DFT results

formula	symmetry	functional	result
Mg3B4O9	C2/c	PBE0	volume of the unit cell 628.5 Å³; number of atoms in the cell 64; volume per atom 9.820 Å³
PbZrS3	Pm-3m	r²SCAN	unit-cell volume 124.0 Å³; number of atoms in the cell 5
α-Ta2C	P-3m1	PBEsol	volume of the unit cell (3 atoms) 40.89 Å³
Cd3STe2	P3m1	HSE06	conventional cell volume 382.6 Å³; number of atoms in the cell 12
CaCuAl	P-62m	r²SCAN+SOC	conventional cell volume 177.8 Å³; number of atoms in the cell 9; volume per atom 19.76 Å³
Hf8Mo3WPb4	I4/mmm	PBEsol	cell volume 638.9 Å³; number of atoms in the cell 32; volume per atom 19.97 Å³
Rb2HgZn2GeTe6	C2/c	r²SCAN+rVV10	cell volume V (Z = 8) 3363 Å³; volume per atom 35.03 Å³
BaSrSc2F10	C2	HSE06	volume of the unit cell 510.7 Å³; number of formula units Z 2